Simulation summary

When Li4RhSbO6 in C2 is calculated with r2SCAN, the root-mean-square displacement of antimony atoms along a at 298 K is 0.056 angstrom, the √⟨u_b²⟩ of Sb at 298 K is 0.056 angstrom, the rms displacement of Sb along c at 298 K is 0.063 angstrom, the root-mean-square displacement of oxygen atoms along a at 298 K is 0.075 angstrom, the √⟨u_b²⟩ of O at 298 K is 0.076 angstrom and the rms displacement of O along c at 298 K is 0.077 angstrom.

We ran r2SCAN+U on V3PbTl2F12 in C2/m and found that its D(E_F) is 0.19 per eV per atom.